Task: estimate the DFT (r2SCAN) result for TbAsO4 (I41/amd).
Answer: heat capacity Cv at 50 K 18.0 J/(mol K), heat capacity Cv at 100 K 50.4 J/(mol K), heat capacity Cv at 200 K 89.4 J/(mol K), heat capacity Cv at 298 K 110.4 J/(mol K), heat capacity Cv at 600 K 135.6 J/(mol K) and heat capacity Cv at 1000 K 144.0 J/(mol K)

Task: estimate the DFT (r2SCAN) result for Li4(OH)3Cl (P21/m).
Answer: heat capacity Cv at 50 K 23 J/(mol K), heat capacity Cv at 100 K 63 J/(mol K), heat capacity Cv at 200 K 135 J/(mol K), heat capacity Cv at 298 K 179 J/(mol K), heat capacity Cv at 600 K 228 J/(mol K) and heat capacity Cv at 1000 K 244 J/(mol K)

Q: What does r2SCAN+U give for Mg3FeSi2O8 (Pmc21)?
A: The heat capacity Cv at 50 K is 15 J/(mol K), the heat capacity Cv at 100 K is 73 J/(mol K), the heat capacity Cv at 200 K is 178 J/(mol K), the heat capacity Cv at 298 K is 238 J/(mol K), the heat capacity Cv at 600 K is 311 J/(mol K) and the heat capacity Cv at 1000 K is 333 J/(mol K).

Q: What does DFT (r2SCAN) give for bcc Fe (Im-3m)?
A: The heat capacity Cv at 50 K is 3.5 J/(mol K), the heat capacity Cv at 100 K is 12.3 J/(mol K), the heat capacity Cv at 200 K is 20.4 J/(mol K), the heat capacity Cv at 298 K is 22.7 J/(mol K), the heat capacity Cv at 600 K is 24.4 J/(mol K) and the heat capacity Cv at 1000 K is 24.7 J/(mol K).
Experimentally, it has a heat capacity of 25.5 J/(mol K) (solid).

Task: estimate the r2SCAN+rVV10 result for orthorhombic MgRb2Te2 (Ibam, #72).
Answer: heat capacity Cv at 50 K 73.0 J/(mol K), heat capacity Cv at 100 K 101.0 J/(mol K), heat capacity Cv at 200 K 117.0 J/(mol K), heat capacity Cv at 298 K 121.0 J/(mol K), heat capacity Cv at 600 K 123.5 J/(mol K) and heat capacity Cv at 1000 K 124.5 J/(mol K)

Q: What does DFT (r2SCAN) give for monoclinic Cu2Ge2AsP3 (C2, #5)?
A: The heat capacity Cv at 50 K is 46.4 J/(mol K), the heat capacity Cv at 100 K is 101.6 J/(mol K), the heat capacity Cv at 200 K is 160.0 J/(mol K), the heat capacity Cv at 298 K is 179.2 J/(mol K), the heat capacity Cv at 600 K is 194.4 J/(mol K) and the heat capacity Cv at 1000 K is 197.6 J/(mol K).

Task: estimate the DFT (r2SCAN) result for alpha-CrCdO4.
Answer: heat capacity Cv at 50 K 26.4 J/(mol K), heat capacity Cv at 100 K 56.4 J/(mol K), heat capacity Cv at 200 K 91.8 J/(mol K), heat capacity Cv at 298 K 110.4 J/(mol K), heat capacity Cv at 600 K 135.0 J/(mol K) and heat capacity Cv at 1000 K 144.0 J/(mol K)

Task: estimate the DFT (r2SCAN) result for TiRhAs (F-43m).
Answer: heat capacity Cv at 50 K 12.6 J/(mol K), heat capacity Cv at 100 K 39.0 J/(mol K), heat capacity Cv at 200 K 62.1 J/(mol K), heat capacity Cv at 298 K 68.7 J/(mol K), heat capacity Cv at 600 K 73.2 J/(mol K) and heat capacity Cv at 1000 K 74.1 J/(mol K)

Q: What does DFT (r2SCAN) give for orthorhombic Ga2Sr5F16 (Ccce, #68)?
A: The heat capacity Cv at 50 K is 110 J/(mol K), the heat capacity Cv at 100 K is 267 J/(mol K), the heat capacity Cv at 200 K is 435 J/(mol K), the heat capacity Cv at 298 K is 499 J/(mol K), the heat capacity Cv at 600 K is 552 J/(mol K) and the heat capacity Cv at 1000 K is 566 J/(mol K).

Task: estimate the r2SCAN+rVV10 result for monoclinic SnTe2Se6 (C2/m, #12).
Answer: heat capacity Cv at 50 K 99.9 J/(mol K), heat capacity Cv at 100 K 172.8 J/(mol K), heat capacity Cv at 200 K 208.8 J/(mol K), heat capacity Cv at 298 K 216.9 J/(mol K), heat capacity Cv at 600 K 222.3 J/(mol K) and heat capacity Cv at 1000 K 224.1 J/(mol K)

Q: What does r2SCAN+U give for tetragonal Ta2CoO6 (P42/mnm, #136)?
A: The heat capacity Cv at 50 K is 27.0 J/(mol K), the heat capacity Cv at 100 K is 70.2 J/(mol K), the heat capacity Cv at 200 K is 135.9 J/(mol K), the heat capacity Cv at 298 K is 171.0 J/(mol K), the heat capacity Cv at 600 K is 207.0 J/(mol K) and the heat capacity Cv at 1000 K is 217.8 J/(mol K).

Task: estimate the DFT (r2SCAN) result for B1 InP.
Answer: heat capacity Cv at 50 K 18.6 J/(mol K), heat capacity Cv at 100 K 35.0 J/(mol K), heat capacity Cv at 200 K 45.0 J/(mol K), heat capacity Cv at 298 K 47.6 J/(mol K), heat capacity Cv at 600 K 49.2 J/(mol K) and heat capacity Cv at 1000 K 49.6 J/(mol K)
As measured, InP (F-43m) has a heat capacity of 45.12 J/(mol K) (300 K, calorimetry).

Task: estimate the DFT (r2SCAN) result for cubic Ni5Hf (F-43m, #216).
Answer: heat capacity Cv at 50 K 36.6 J/(mol K), heat capacity Cv at 100 K 87.6 J/(mol K), heat capacity Cv at 200 K 126.6 J/(mol K), heat capacity Cv at 298 K 138.6 J/(mol K), heat capacity Cv at 600 K 146.4 J/(mol K) and heat capacity Cv at 1000 K 148.8 J/(mol K)

Q: What does DFT (r2SCAN) give for orthorhombic Cr3La2O12 (Fddd, #70)?
A: The heat capacity Cv at 50 K is 80 J/(mol K), the heat capacity Cv at 100 K is 163 J/(mol K), the heat capacity Cv at 200 K is 258 J/(mol K), the heat capacity Cv at 298 K is 309 J/(mol K), the heat capacity Cv at 600 K is 381 J/(mol K) and the heat capacity Cv at 1000 K is 406 J/(mol K).

Task: estimate the DFT (r2SCAN) result for NiAs-type PtSb (P63/mmc, #194).
Answer: heat capacity Cv at 50 K 25.6 J/(mol K), heat capacity Cv at 100 K 40.6 J/(mol K), heat capacity Cv at 200 K 47.2 J/(mol K), heat capacity Cv at 298 K 48.6 J/(mol K), heat capacity Cv at 600 K 49.6 J/(mol K) and heat capacity Cv at 1000 K 49.8 J/(mol K)

Q: What does DFT (r2SCAN) give for orthorhombic Na2BO3H (Pnma, #62)?
A: The heat capacity Cv at 50 K is 18.9 J/(mol K), the heat capacity Cv at 100 K is 54.6 J/(mol K), the heat capacity Cv at 200 K is 90.3 J/(mol K), the heat capacity Cv at 298 K is 108.5 J/(mol K), the heat capacity Cv at 600 K is 140.0 J/(mol K) and the heat capacity Cv at 1000 K is 157.5 J/(mol K).

Task: estimate the DFT (r2SCAN) result for monoclinic Sc3LaS6 (P21/m, #11).
Answer: heat capacity Cv at 50 K 42 J/(mol K), heat capacity Cv at 100 K 125 J/(mol K), heat capacity Cv at 200 K 203 J/(mol K), heat capacity Cv at 298 K 227 J/(mol K), heat capacity Cv at 600 K 243 J/(mol K) and heat capacity Cv at 1000 K 247 J/(mol K)

Q: What does DFT (r2SCAN) give for tetragonal Np2SrF12 (I4/mcm, #140)?
A: The heat capacity Cv at 50 K is 87 J/(mol K), the heat capacity Cv at 100 K is 186 J/(mol K), the heat capacity Cv at 200 K is 284 J/(mol K), the heat capacity Cv at 298 K is 324 J/(mol K), the heat capacity Cv at 600 K is 360 J/(mol K) and the heat capacity Cv at 1000 K is 369 J/(mol K).

Task: estimate the r2SCAN+rVV10 result for tetragonal Al2MgTe4 (I-42m, #121).
Answer: heat capacity Cv at 50 K 66.5 J/(mol K), heat capacity Cv at 100 K 109.9 J/(mol K), heat capacity Cv at 200 K 149.8 J/(mol K), heat capacity Cv at 298 K 162.4 J/(mol K), heat capacity Cv at 600 K 171.5 J/(mol K) and heat capacity Cv at 1000 K 173.6 J/(mol K)

Task: estimate the DFT (r2SCAN) result for monoclinic Pt3PdAg2S8 (P2/m, #10).
Answer: heat capacity Cv at 50 K 83 J/(mol K), heat capacity Cv at 100 K 171 J/(mol K), heat capacity Cv at 200 K 276 J/(mol K), heat capacity Cv at 298 K 312 J/(mol K), heat capacity Cv at 600 K 339 J/(mol K) and heat capacity Cv at 1000 K 346 J/(mol K)

Q: What does r2SCAN+U give for monoclinic CrLiP2O7 (P21, #4)?
A: The heat capacity Cv at 50 K is 16 J/(mol K), the heat capacity Cv at 100 K is 57 J/(mol K), the heat capacity Cv at 200 K is 128 J/(mol K), the heat capacity Cv at 298 K is 173 J/(mol K), the heat capacity Cv at 600 K is 234 J/(mol K) and the heat capacity Cv at 1000 K is 257 J/(mol K).

Q: What does DFT (r2SCAN) give for cubic NbRhBa2O6 (Fm-3m, #225)?
A: The heat capacity Cv at 50 K is 33 J/(mol K), the heat capacity Cv at 100 K is 90 J/(mol K), the heat capacity Cv at 200 K is 164 J/(mol K), the heat capacity Cv at 298 K is 200 J/(mol K), the heat capacity Cv at 600 K is 234 J/(mol K) and the heat capacity Cv at 1000 K is 244 J/(mol K).

Task: estimate the DFT (r2SCAN) result for tetragonal NbScO4 (I41/a, #88).
Answer: heat capacity Cv at 50 K 14.4 J/(mol K), heat capacity Cv at 100 K 43.8 J/(mol K), heat capacity Cv at 200 K 87.6 J/(mol K), heat capacity Cv at 298 K 111.6 J/(mol K), heat capacity Cv at 600 K 137.4 J/(mol K) and heat capacity Cv at 1000 K 145.2 J/(mol K)

Task: estimate the DFT (r2SCAN) result for orthorhombic ZrCuKF7 (Cmcm, #63).
Answer: heat capacity Cv at 50 K 49 J/(mol K), heat capacity Cv at 100 K 111 J/(mol K), heat capacity Cv at 200 K 182 J/(mol K), heat capacity Cv at 298 K 212 J/(mol K), heat capacity Cv at 600 K 239 J/(mol K) and heat capacity Cv at 1000 K 245 J/(mol K)

Task: estimate the DFT (r2SCAN) result for MgCu2-type Pd2Ba.
Answer: heat capacity Cv at 50 K 39.6 J/(mol K), heat capacity Cv at 100 K 62.4 J/(mol K), heat capacity Cv at 200 K 71.4 J/(mol K), heat capacity Cv at 298 K 73.2 J/(mol K), heat capacity Cv at 600 K 74.4 J/(mol K) and heat capacity Cv at 1000 K 74.7 J/(mol K)

Q: What does r2SCAN+U give for monoclinic MnCa5O6 (C2/m, #12)?
A: The heat capacity Cv at 50 K is 24 J/(mol K), the heat capacity Cv at 100 K is 101 J/(mol K), the heat capacity Cv at 200 K is 209 J/(mol K), the heat capacity Cv at 298 K is 252 J/(mol K), the heat capacity Cv at 600 K is 286 J/(mol K) and the heat capacity Cv at 1000 K is 294 J/(mol K).

Q: What does DFT (r2SCAN) give for paramelaconite (Cu4O3)?
A: The heat capacity Cv at 50 K is 36.4 J/(mol K), the heat capacity Cv at 100 K is 72.8 J/(mol K), the heat capacity Cv at 200 K is 115.5 J/(mol K), the heat capacity Cv at 298 K is 139.3 J/(mol K), the heat capacity Cv at 600 K is 163.8 J/(mol K) and the heat capacity Cv at 1000 K is 170.8 J/(mol K).

Q: What does r2SCAN+U give for triclinic NiCaP2O7 (P-1, #2)?
A: The heat capacity Cv at 50 K is 22 J/(mol K), the heat capacity Cv at 100 K is 72 J/(mol K), the heat capacity Cv at 200 K is 140 J/(mol K), the heat capacity Cv at 298 K is 180 J/(mol K), the heat capacity Cv at 600 K is 238 J/(mol K) and the heat capacity Cv at 1000 K is 258 J/(mol K).

Q: What does r2SCAN+rVV10 give for monoclinic TbO2H2Cl (P21/m, #11)?
A: The heat capacity Cv at 50 K is 18.0 J/(mol K), the heat capacity Cv at 100 K is 44.4 J/(mol K), the heat capacity Cv at 200 K is 80.4 J/(mol K), the heat capacity Cv at 298 K is 100.2 J/(mol K), the heat capacity Cv at 600 K is 122.4 J/(mol K) and the heat capacity Cv at 1000 K is 131.4 J/(mol K).

Q: What does r2SCAN+U give for monoclinic VMg3O4 (P2/c, #13)?
A: The heat capacity Cv at 50 K is 4.8 J/(mol K), the heat capacity Cv at 100 K is 36.0 J/(mol K), the heat capacity Cv at 200 K is 110.4 J/(mol K), the heat capacity Cv at 298 K is 148.8 J/(mol K), the heat capacity Cv at 600 K is 184.8 J/(mol K) and the heat capacity Cv at 1000 K is 194.4 J/(mol K).

Q: What does DFT (r2SCAN) give for NdHO (P4/nmm)?
A: The heat capacity Cv at 50 K is 9.9 J/(mol K), the heat capacity Cv at 100 K is 22.5 J/(mol K), the heat capacity Cv at 200 K is 39.0 J/(mol K), the heat capacity Cv at 298 K is 49.2 J/(mol K), the heat capacity Cv at 600 K is 64.8 J/(mol K) and the heat capacity Cv at 1000 K is 70.8 J/(mol K).

Task: estimate the r2SCAN+rVV10 result for rhombohedral InCdSbSe (R3m, #160).
Answer: heat capacity Cv at 50 K 46.4 J/(mol K), heat capacity Cv at 100 K 76.4 J/(mol K), heat capacity Cv at 200 K 92.8 J/(mol K), heat capacity Cv at 298 K 96.4 J/(mol K), heat capacity Cv at 600 K 98.8 J/(mol K) and heat capacity Cv at 1000 K 99.6 J/(mol K)